{"compound": "cotunnite-type PbBr2", "space_group": "Pnma", "method": "r²SCAN+rVV10", "b-axis hole effective mass [m_0]": 1.3, "hole eff. mass (a direction) [m_0]": 1.9, "mh* along c [m_0]": 3.1}
{"compound": "AgTeSe2", "space_group": "P4/mmm", "method": "r²SCAN+rVV10", "bulk modulus B0 [GPa]": 72}